First-principles data

CaEuRh2Sn4 in Amm2 / r²SCAN / V_zz(Ca): -2.31 ×10²¹ V/m² / EFG asymmetry parameter η at the Ca site: 0.72 / size of the Ca NMR quadrupolar coupling C_Q: 2.28 MHz / max. NQR freq. (Ca): 0.461 MHz / V_zz(Eu): -10.9 ×10²¹ V/m² / EFG asymmetry parameter η at the Eu site: 0.88